{"compound": "orthorhombic HfVMn", "space_group": "Imma, #74", "method": "r²SCAN", "sizes of spin moments (with spin-orbit coupling, Hf) [μB]": 0.38, "sizes of spin moments (with spin-orbit coupling, V) [μB]": 1.39, "sizes of spin moments (with spin-orbit coupling, Mn) [μB]": 2.66, "net spin moment (with spin-orbit coupling) [μB per formula unit]": 0.29}
{"compound": "Nb2SiB2", "space_group": "Pmmn", "system": "(001) surface", "method": "r²SCAN", "adsorption energy of whole H2O in r2SCAN [eV]": -0.12}